Calculated properties

| Compound | Symmetry | Functional | Result |
|---|---|---|---|
| Bi2NiS5 | #10 | r²SCAN+rVV10 | volume of the unit cell 1838 Å³; number of formula units Z 10; volume per atom 22.98 Å³ |
| FePb2Sb | #12 | r²SCAN+rVV10 | conventional cell volume (160 atoms) 4368 Å³; volume per atom 27.30 Å³ |
| HfCuGa2 | #63 | PET-MAD-S 1.6 (machine-learned potential) | unit cell volume (Z = 4) 251.1 Å³; volume per atom 15.69 Å³ |
| copper aluminum ditelluride (CuAlTe2) | #65 | r²SCAN | unit cell volume (Z = 4) 461.6 Å³; volume per atom 28.85 Å³ |
| Br5Cl | #5 | r²SCAN+D4 | unit-cell volume 385.9 Å³; number of atoms in the cell 12 |
| CaNb2O4 | Pbcm | r²SCAN | unit cell volume (Z = 4) 351.7 Å³ |
| SrSc2ThO6 | #31 | r²SCAN | unit cell volume 264.6 Å³; number of atoms in the cell 20 |
| Nb3Fe8Al | #156 | r²SCAN | cell volume (Z = 1) 161.6 Å³; volume per atom 13.47 Å³ |
| PtIr2 | #164 | r²SCAN+rVV10 | cell volume V (Z = 1) 43.68 Å³ |
| Cu5In | P-6m2 | r²SCAN+SOC | unit cell volume (Z = 1) 81.29 Å³ |
| ordered Hf0.5Zr0.5S2 | #10 | PBE+D3(BJ) | volume of the conventional unit cell (6 atoms) 130.4 Å³; volume per atom 21.73 Å³ |
| Ge6SSe3Te2 | P3m1 | HSE06 | unit-cell volume 289.4 Å³; number of atoms in the cell 12 |
| MgHf2O5 | Cmcm | TM | unit-cell volume 420.3 Å³; number of formula units Z 4 |
| ordered In0.5Ga1.5NAs | #38 | PBE+D3(BJ) | unit cell volume (16 atoms) 287.8 Å³; volume per atom 17.99 Å³ |
| SrNbSbO6 | #8 | MACE-MPA-0+D3(BJ) (machine-learned potential) | unit-cell volume (Z = 2) 271.5 Å³ |
| SrGa2O4 | P21/m | r²SCANh | unit cell volume (14 atoms) 168.1 Å³; volume per atom 12.01 Å³ |